First-principles data

ZrTi7N8 (Fm-3m), at 300 K / r²SCAN / median free path (heat carriers): 210 nm / median speed (heat carriers): 5.2 km/s / median lifetime (heat carriers): 36 ps
YAsP4 (P21/m), at 300 K / r²SCAN / median free path (heat carriers): 73 nm / median speed (heat carriers): 3.0 km/s / median lifetime (heat carriers): 21 ps
Ca4RhO6 (R-3c), at 300 K / r²SCAN / median free path (heat carriers): 17 nm / median speed (heat carriers): 3.5 km/s / median lifetime (heat carriers): 4.1 ps
Ce3AlVS7 (P63), at 600 kelvin / r²SCAN / median free path (heat carriers): 15 nm / median speed (heat carriers): 2.2 km/s / median lifetime (heat carriers): 5.9 ps
Sr2Zn2O2TeS (P3m1), at 300 kelvin / r²SCAN / median free path (heat carriers): 21 nm / median speed (heat carriers): 2.1 km/s / median lifetime (heat carriers): 11 ps
Sr2InRh3O8 (R3m), at 600 kelvin / r²SCAN / median free path (heat carriers): 3.1 nm / median speed (heat carriers): 2.8 km/s / median lifetime (heat carriers): 1.1 ps
RbHf2(PO4)3 (R-3c), at 300 kelvin / r²SCAN / median free path (heat carriers): 5.4 nm / median speed (heat carriers): 2.6 km/s / median lifetime (heat carriers): 2.1 ps
manganese selenate (Cmcm), at 300 kelvin / r²SCAN+U / median free path (heat carriers): 18 nm / median speed (heat carriers): 2.5 km/s / median lifetime (heat carriers): 6.5 ps